PET-OMat-S (machine-learned potential) run on Al₂PSb (space group R3̄m) finished: unit cell volume (hexagonal axes) = 238.0 Å³, number of formula units Z = 3
PBE+D3 run on lithium perchlorate (LiClO₄) (space group Pnma) finished: unit cell volume (24 atoms) = 288.0 Å³, volume per atom = 12.00 Å³
HISS+SOC run on Ru₄Al₃Si (space group Pmmm) finished: volume of the unit cell = 101.5 Å³, number of formula units Z = 1
PET-MAD-S 1.6 (machine-learned potential) run on Ga₄AlN₂Sb₃ (space group R3m) finished: cell volume (hexagonal axes) = 642.0 Å³, number of atoms in the cell = 30
r2SCAN run on HfZrTi2Ta4Ge4 (space group Amm2) finished: cell volume V = 426.8 Å³, number of atoms in the cell = 24
HISS run on Mg₂Pb₄Se₅Te (space group P3m1) finished: cell volume V = 419.6 Å³, number of atoms in the cell = 12, volume per atom = 34.97 Å³
BEEF-vdW run on Nb5Sb (space group Cmmm) finished: unit cell volume (Z = 2) = 223.6 Å³
PET-OMat-S (machine-learned potential) run on MgBe3Se4 (space group P-43m) finished: cell volume (8 atoms) = 157.2 Å³
r²SCAN+U run on Fe5O7F (space group Cm) finished: cell volume (26 atoms) = 291.7 Å³
MACE-MPA-0 (machine-learned potential) run on InGa₂AlPN₃ (space group Pm) finished: cell volume V (Z = 1) = 115.6 Å³, volume per atom = 14.45 Å³
PBEsol run on Ag₂CuSn₂ (space group I4/mmm) finished: cell volume V = 192.2 Å³, number of atoms in the cell = 10
MACE-MPA-0 (machine-learned potential) run on monoclinic KO3Cl (space group P21/m) finished: volume of the conventional unit cell = 191.4 Å³, number of atoms in the cell = 10, volume per atom = 19.14 Å³
HSE06 run on RhPb₂ (space group Fm3̄m) finished: unit-cell volume (12 atoms) = 285.2 Å³
r2SCAN run on YbHgF₄ (space group P4/mmm) finished: unit cell volume = 87.84 Å³, number of formula units Z = 1
r2SCAN run on ZrBe (space group Pm-3m) finished: volume of the conventional unit cell = 31.64 Å³, number of atoms in the cell = 2
PW91 run on Cd₂SSe (space group P4/mmm) finished: conventional cell volume = 89.54 Å³, number of formula units Z = 1
PBEsol run on niobium diphosphide (NbP₂) (space group C2/m) finished: cell volume V (12 atoms) = 187.2 Å³
LDA run on MgB₂Te₄ (space group I4/m) finished: volume of the conventional unit cell = 339.8 Å³, number of formula units Z = 2, volume per atom = 24.27 Å³
PBEsol run on IrSn (space group R3̄m) finished: volume of the unit cell (hexagonal axes) = 105.3 Å³, number of formula units Z = 3, volume per atom = 17.55 Å³
vdW-DF3-opt1 run on CsRb₂K₃TeS₂Se₃ (space group P1) finished: unit cell volume = 431.7 Å³, number of atoms in the cell = 12, volume per atom = 35.98 Å³
r2SCAN run on Sc₆BSe₅ (space group C2/m) finished: volume of the conventional unit cell (Z = 2) = 471.4 Å³
r2SCAN run on zinc manganite (ZnMn₂O₄) (space group I4₁/a) finished: unit-cell volume (Z = 4) = 297.4 Å³
r2SCAN run on NaCa₂AsTe₄ (space group Cm) finished: unit-cell volume = 490.7 Å³, number of formula units Z = 2
PBE run on CdTiH₃F₃ (space group Pmmm) finished: cell volume = 126.6 Å³, number of formula units Z = 1
PBEsol run on MgTl₂Cl₄ (space group C2/m) finished: cell volume = 362.1 Å³, number of formula units Z = 2
MACE-MPA-0 (machine-learned potential) run on In₂Al₂P₃As (space group Pmm2) finished: unit-cell volume = 192.9 Å³, number of formula units Z = 1, volume per atom = 24.11 Å³
PBEsol run on B2 ScZn finished: volume of the conventional unit cell = 36.06 Å³, number of atoms in the cell = 2, volume per atom = 18.03 Å³
PET-OMAD-S (machine-learned potential) run on cesium graphite (CsC₈) (space group Fddd) finished: volume of the unit cell (Z = 8) = 1000 Å³
r2SCAN run on KZnAs (space group P63/mmc) finished: volume of the unit cell = 157.1 Å³, number of formula units Z = 2
SevenNet-0 (machine-learned potential) run on Rb2K3Cl5 (space group C2/m) finished: cell volume V = 597.6 Å³, number of formula units Z = 2
LDA run on LaCaNiCu (space group Amm2) finished: volume of the conventional unit cell (Z = 2) = 170.2 Å³
PET-OMat-S (machine-learned potential) run on YScS4 (space group P-1) finished: cell volume = 257.2 Å³, number of atoms in the cell = 12